Calculated properties

GaNiW4S8 (space group F-43m) | HSE12s | calculated E_gap: 0.00 eV
Cu(HSeO3)2·2H2O (space group P21/c) | r2SCAN+rVV10 | single-axis rms displacement u_rms (Cu, 298 K): 0.111 Å | single-axis rms displacement u_rms (H, 298 K): 0.179 Å | single-axis rms displacement u_rms (Se, 298 K): 0.099 Å | single-axis rms displacement u_rms (O, 298 K): 0.128 Å
SrBiCr2O6 (space group P1) | r2SCAN+U | elastic tensor component C24: 0.1 GPa | elastic tensor component C25: 16.2 GPa | elastic tensor component C26: -5.3 GPa | elastic tensor component C34: -6.4 GPa | elastic tensor component C35: 10.6 GPa | elastic tensor component C36: -13.7 GPa
La5CS4 (space group I4/m) | DFT (r2SCAN) | interband ε2 at 0.5 eV: 12 | interband ε2 at 0.75 eV: 3.7 | interband ε2 at 1 eV: 1.5 | interband ε2 at 1.25 eV: 0.91 | interband ε2 at 1.5 eV: 1.7 | interband ε2 at 2 eV: 3.1
CaY2O4 (space group Cmcm), Ca on Y's site | r2SCAN with HSE06 band edges (remark: further charges may be stable) | number of unpaired electrons (q = 0): 1 | number of unpaired electrons (q = -1): 0.00
Re2Mo3C (space group P4132) | DFT (r2SCAN) | free-carrier plasma frequency: 2.10 eV | square root of the mean-square Fermi velocity: 1.73 ×10⁵ m/s | product of resistivity and mean free path: 21.0 ×10⁻¹⁶ Ω m²
Nb4CsBr11 (space group Pmma), Br-site S, Wyckoff position 4j (0.09, 0.5, 0.22) | r2SCAN+rVV10 with HSE06 band edges | zero-phonon line for hole capture in charge state -1: 0.88 eV | lattice relaxation energy for hole capture by the -1 charge state: 0.28 eV | mean energy of the phonons coupled to hole capture by a centre of charge -1: 21 meV | lower bound on the Huang–Rhys factor S for hole capture in charge state -1: 13.6 | classical barrier ΔEb for non-radiative hole capture in the -1 charge state: 0.32 eV | PL band maximum ħω_max for radiative capture of a VBM hole in charge state -1: 0.60 eV
ZrWV4 (space group F-43m) | PBEsol+DMFT | largest paramagnetic-state d-shell local moment at long times: 0.231 Bohr magnetons | highest instantaneous on-site magnetic moment of the d electrons: 1.885 Bohr magnetons | quasiparticle mass enhancement factor m*/mb: 1.196
orthorhombic perovskite OsNaO3 | vdW-DF-cx | orientation-averaged shear modulus G: 92.1 GPa | isotropic modulus of elasticity E: 231 GPa | polycrystalline Poisson's ratio ν: 0.256 | elastic stiffness coefficient c11: 280 GPa | elastic stiffness coefficient c12: 69.7 GPa | elastic stiffness coefficient c13: 144 GPa
VMnMg14O16 (space group Pmmm) | r2SCAN+U | effective mass of electrons: 0.37 m₀
cadmium diphosphate (space group P-1) | r2SCAN+rVV10 | shear modulus G: 37 GPa | tensile modulus: 95 GPa
AlZnCu4 (space group C2/m) | DFT (r2SCAN) | elastic tensor component C46: -2.0 GPa
(101)-oriented Bi2OS2 surface (space group P4/nmm), terminated by BiS over O | r2SCAN+rVV10 | E_surf: 0.76 J m⁻²
indium(II) sulfide (space group Pnnm), electron carriers | HSE06 with spin–orbit coupling | maximum S²σ/τ at 900 K: 45 ×10¹⁰ W/(m K² s)
Sc4BiTe3 (space group Cmmm) | r2SCAN+rVV10 | product of resistivity and electron mean free path along the least favourable axis: 15.9 ×10⁻¹⁶ Ω m²
Ga2EuTe4 (space group Cccm) | r2SCAN+rVV10 | shear modulus G: 19.5 GPa | tensile modulus: 48.1 GPa | Poisson ratio (ν): 0.23 | theoretical density: 5.97 g/cc | bulk modulus under hydrostatic loading: 29.6 GPa | universal elastic anisotropy index: 0.51
Zn3TeSe2 (space group Cc), Se on Zn's site, site 4a at 0.03 0.41 0.02 | r2SCAN+rVV10 with HSE06 band edges | (2+/1+) defect level above the top of the valence band: 0.09 eV | (2+/1+) defect level below the bottom of the conduction band: 2.18 eV | (1+/0) defect level above the top of the valence band: 0.60 eV | (1+/0) defect level below the bottom of the conduction band: 1.67 eV | (0/1-) defect level above the top of the valence band: 1.47 eV | (0/1-) defect level below the bottom of the conduction band: 0.81 eV
CaGe2VO7 (space group C2) | r2SCAN+U | Curie temperature: 12 K | mean-field critical temperature: 16 K | Curie–Weiss θ: 16 K | spin wave (SW) bandwidth WSW: 15 meV | Dsw: 38 meV Å² | magnetic exchange stiffness (Aex): 0.11 pJ/m
Al2BAs3 (space group I-4m2), Si substituting for B, 1 in 5 | DFT (PBEsol) | ΔE_sub: -0.59 eV
CuPtAsS2 (space group Cmc21) | HSE06 with spin–orbit coupling | undoped electrical conductivity over relaxation time at 300 K: 0.00038 ×10¹⁸ per Ω m s | undoped electrical conductivity over relaxation time at 600 K: 0.067 ×10¹⁸ per Ω m s | undoped electrical conductivity over relaxation time at 900 K: 0.51 ×10¹⁸ per Ω m s
21R-SiC (space group R3m), interstitial C | r2SCAN with HSE06 band edges | number of unpaired electrons (q = +2): 0.00 | number of unpaired electrons (q = +1): 1 | number of unpaired electrons (q = 0): 2
NbZr2SrN5 (space group P-1) | DFT (r2SCAN) | theoretical density: 6.02 g/cc | formation energy ΔEcp relative to the most competing phases: -1 meV/atom | atomisation energy per atom: 6.37 eV/atom
In2ZnTe2S2 (space group C2) | r2SCAN+rVV10 | normalized first moment of the occupied Te 5s projected density of states about the VBM: -10.84 eV | 5p orbital population per Te atom (occupied states): 4.5 | normalized first moment of the occupied Te 5p projected density of states about the VBM: -2.31 eV | 3p orbital population per S atom (occupied states): 4.8 | normalized first moment of the occupied S 3p projected density of states about the VBM: -2.99 eV
GaYZnSe2Te2 (space group C2) | DFT (PBEsol) (remark: doubtful) | relative permittivity εr (electronic contribution, averaged over directions): 9.237 | directionally averaged long-wavelength refractive index: 3.039